At the r²SCAN level, Ta2TiScC4 [P2/m, #10] shows an elastic constant C46 of 10.6 GPa.

At the r²SCAN and r²SCAN+rVV10 level, MgBa2Se3 [Pnma, #62] shows a maximum polar-mode LO frequency ωLO of 313 cm^-1.